Computed values

Calculations on MgSiS3 [C2/c] with r²SCAN yield a unit cell volume of 796.7 Å³ and a number of atoms in the cell of 40.
Calculations on B2 YCu with rSCAN yield a unit cell volume of 41.45 Å³ and a number of formula units Z of 1.
With r²SCAN, we obtain for Ag2SiSeTe2 [Cmc2_1] a unit cell volume of 680.8 Å³ and a number of formula units Z of 4.
Calculations on La2O2(SO4) [C2/c] with r2SCAN0 yield a unit cell volume of 489.6 Å³ and a number of atoms in the cell of 36.
With r²SCAN, we obtain for AgInSnS4 [I-4] a unit cell volume (14 atoms) of 357.5 Å³ and a volume per atom of 25.54 Å³.
Calculations on MgLaYO4 [Aem2] with PBEsol yield a unit cell volume of 359.5 Å³, a number of formula units Z of 4 and a volume per atom of 12.84 Å³.
With MS2, we obtain for Si5Ge6C [P3m1] a unit cell volume of 239.3 Å³ and a number of formula units Z of 1.
With SCAN, we obtain for rock salt LaO a unit cell volume of 135.5 Å³ and a number of formula units Z of 4.
Calculations on perovskite YFeO3 with PBE+U yield a unit cell volume of 231.6 Å³ and a number of atoms in the cell of 20.
Calculations on La2MgRhO6 [P21/c] with PBE yield a unit cell volume of 252.0 Å³ and a number of atoms in the cell of 20.
With PBEsol, we obtain for cotunnite-type CaH2 [Pnma] a unit cell volume (Z = 4) of 136.8 Å³.
With PET-OMat-S (machine-learned potential), we obtain for Au2ZnSnSTe3 [Cm] a unit cell volume of 480.6 Å³ and a number of formula units Z of 2.
Calculations on Rb3CrTe4 [I-43m] with r²SCAN yield a unit cell volume of 669.5 Å³ and a number of formula units Z of 2.
With SG4, we obtain for BaGa4Si3 [P4/mmm] a unit cell volume (8 atoms) of 157.6 Å³.
Calculations on Ti5Nb4Ir [P4/mmm] with HSE06 (remark: doubtful: it relaxed to a cell whose proportions differ from the given one's by over 8%) yield a unit cell volume (Z = 1) of 168.9 Å³ and a volume per atom of 16.89 Å³.
Calculations on Sr2Sc2O5 [P4/mmm] with PBEsol yield a unit cell volume (Z = 1) of 127.2 Å³.